Simulation summary

orthorhombic SrCoGe$_2$ (space group Cmcm) / r2SCAN / mean Bader charge on strontium atoms 1.36 e / mean Bader charge on cobalt atoms -0.33 e / mean Bader charge on germanium atoms -0.51 e